Computed values

1. Lu3AlO6 [Cmc21], at 300 K: r2SCAN lattice contribution to the thermal conductivity parallel to a 5.1 W/m-K, b-axis lattice thermal conductivity 4.2 W/m-K, c-axis lattice thermal conductivity 6.6 W/m-K
2. SrGeOS [#57], at 300 K: r2SCAN lattice contribution to the thermal conductivity parallel to a 2.3 W/m-K, b-axis lattice thermal conductivity 3.9 W/m-K, c-axis lattice thermal conductivity 9.6 W/m-K
3. PdSe6Br2 [#2], at 300 K: r2SCAN+rVV10 phononic part of the thermal conductivity 1.3 W/m-K, k_L (no isotope scattering) 1.3 W/m-K, lattice contribution to the thermal conductivity with 100 nm grains 1.1 W/m-K, lattice heat diffusivity 0.88 mm²/s, constant-volume heat capacity 1.48 MJ/(m³ K), heat-capacity-weighted anharmonic phonon linewidth as a percentage of frequency 1.9
4. calcium pyroborate [#14], at 300 K: r2SCAN phononic part of the thermal conductivity 3.7 W/m-K, k_L (no isotope scattering) 3.8 W/m-K, lattice contribution to the thermal conductivity with 100 nm grains 3.0 W/m-K, lattice heat diffusivity 1.7 mm²/s, constant-volume heat capacity 2.22 MJ/(m³ K), heat-capacity-weighted anharmonic phonon linewidth as a percentage of frequency 2.1